When Cu2MgAlS4 [No. 121] is calculated with r2SCAN, the cell volume (Z = 2) is 308.5 Å³.